orthorhombic PaON (space group Pnma)
functional: DFT (r2SCAN)
total magnetic moment: 0.00 μB/formula unit